| compound | space group | theory | volume of the conventional unit cell [Å³] | number of atoms in the cell | volume per atom [Å³] |
|---|---|---|---|---|---|
| Li4CuAg3S4 | I-42m | PET-OMAD-S (machine-learned potential) | 393.7 | 24 | 16.40 |